We ran r²SCAN on ZnO (000-1) with a TiTe overlayer and found that its specific interface energy γ_i is -4.00 J/m2.
We ran r²SCAN on GaN (10-10) with a V3Ir overlayer and found that its specific interface energy γ_i is 2.13 J/m2.
When Ge (110) with a PdSn overlayer is calculated with r²SCAN, the specific interface energy γ_i is 0.68 J/m2.
When AlGaAs2 (001) with a Sc5Sn3 overlayer is calculated with r²SCAN, the specific interface energy γ_i is -0.52 J/m2.
When Sc2Sb on Si(001) is calculated with r²SCAN, the specific interface energy γ_i is 0.33 J/m2.
When Si (001) with a Ni4B3 overlayer is calculated with r²SCAN, the specific interface energy γ_i is 0.61 J/m2.
We ran r²SCAN on InP (110) with a Pt7Cu overlayer and found that its specific interface energy γ_i is -0.31 J/m2.
When Si (001) with an Y overlayer is calculated with r²SCAN, the specific interface energy γ_i is -2.05 J/m2.